AmBNa2O5 in Cmcm, orthorhombic by r2SCAN -> valence-band separation Ev1 − Ev2 within the VBM spin channel 0.07 eV
cobalt(III) phosphate (CoPO4) in C222_1, orthorhombic by r²SCAN+U -> valence-band separation Ev1 − Ev2 within the VBM spin channel 0.07 eV